Q: What does r2SCAN meta-GGA give for Fr2RbYF6 (Fm-3m)?
A: The energy above hull is 0.0 meV/atom, the density is 5.33 g/cm³ and the formation energy with spin-orbit coupling is -3.547 eV/atom.

Task: estimate the r2SCAN meta-GGA result for the 119Sn Mössbauer spectrum of Pt2AgSn (Fm-3m).
Answer: isomer shift against CaSnO3 or SnO2 (Sn) 1.24 mm/s and quadrupole splitting (Sn) 0.00 mm/s

Q: What does HSE06+SOC give for a HgxZn1−xTe (x = 0.0625)/MgS heterostructure, strained to CdS0.965Se0.035 (001)?
A: The electron barrier from the first layer into the second is -0.0194 eV, the hole barrier from the first layer into the second is 2.50 eV, the calculated first layer's gap is 1.81 eV and the calculated second layer's gap is 4.29 eV.

Q: What does r2SCAN meta-GGA give for Zr4PdPt3 (Pm)?
A: The states at the Fermi level per eV per atom of its element (Zr 4d) is 0.87, the states at the Fermi level per eV per atom of its element (Pd 4d) is 0.13 and the states at the Fermi level per eV per atom of its element (Pt 5d) is 0.12.

Q: What does r²SCAN+rVV10 give for the RuO2(110)/CsHgF3(100) interface (remark: this method failed a lab check: work of separation)?
A: The work of separation is 1.25 J/m².

Q: What does r²SCAN+SOC give for electron transport in huntite CaMg3(CO3)4?
A: The Seebeck coefficient at 600 K (doping 1e+18 per cm³) is -724 μV/K, the Seebeck coefficient at 600 K (doping 1e+19 per cm³) is -526 μV/K, the Seebeck coefficient at 600 K (doping 1e+20 per cm³) is -331 μV/K and the Seebeck coefficient at 600 K (doping 1e+21 per cm³) is -159 μV/K.

Task: estimate the HSE06 hybrid DFT result for LiAuAs2 (C2/m).
Answer: calculated band gap 0.60 eV

Q: What does r2SCAN meta-GGA give for a (021) slab of VRu2Ir2 (C2/c)?
A: The surface energy is 3.00 J/m².